tetragonal TiMo₂Sb (P4₂/mmc, no. 131)
functional: BEEF-vdW
cell volume (8 atoms): 134.8 Å³
volume per atom: 16.85 Å³

FeCo4Pt5 (Pmmm)
functional: MACE-MPA-0 (machine-learned potential)
cell volume: 136.5 Å³
number of atoms in the cell: 10

monoclinic K₂NaPmBr₆ (P2₁/c, no. 14)
functional: r2SCAN+rVV10
cell volume: 655.2 Å³
number of atoms in the cell: 20

tetragonal B₂Te₅ (I4/m, no. 87)
functional: DFT-PBE
cell volume: 392.5 Å³
number of formula units Z: 2

tetragonal Pb₂HfSnO₆ (I4mm, no. 107)
functional: DFT-PBEsol
cell volume: 278.1 Å³
number of atoms in the cell: 20

monoclinic CsAlSe₂ (C2/c, no. 15)
functional: DFT-r2SCAN
cell volume (Z = 4): 557.0 Å³
volume per atom: 34.81 Å³

cubic Ca₂AlNbO₆ (Fm3̄m, no. 225)
functional: DFT-PBEsol
cell volume: 448.7 Å³
number of atoms in the cell: 40
volume per atom: 11.22 Å³

Sb2O3 (Pccn)
functional: DFT-r2SCAN
cell volume: 342.4 Å³
number of formula units Z: 4
volume per atom: 17.12 Å³

orthorhombic MnSTe (Pca2₁, no. 29)
functional: DFT-PBEsol
cell volume: 204.1 Å³
number of atoms in the cell: 12

rock-salt SnSb (Fm3̄m, no. 225)
functional: MS2
cell volume: 222.7 Å³
number of formula units Z: 4
volume per atom: 27.84 Å³

trigonal Li₃AgLu₄Se₈ (P3̄m1, no. 164)
functional: optPBE-vdW
cell volume: 369.4 Å³
number of formula units Z: 1

orthorhombic Ti₂TaPd₃Ge₃ (Amm2, no. 38)
functional: PET-OMAD-S (machine-learned potential)
cell volume (18 atoms): 275.5 Å³

MoSi2-type Au2Al (I4/mmm)
functional: SevenNet-l3i5 (machine-learned potential)
cell volume: 101.5 Å³
number of formula units Z: 2

orthorhombic Ba₂Cd₃AuGe₄ (C222, no. 21)
functional: PET-MAD-S 1.6 (machine-learned potential)
cell volume: 484.5 Å³
number of formula units Z: 2

rhombohedral AgSn₂Sb (R3̄m, no. 166)
functional: DFT-r2SCAN
cell volume (hexagonal axes, 12 atoms): 314.4 Å³

CaLa2PtAl3Ge2 (Amm2)
functional: DFT-r2SCAN
cell volume (18 atoms): 395.3 Å³
volume per atom: 21.96 Å³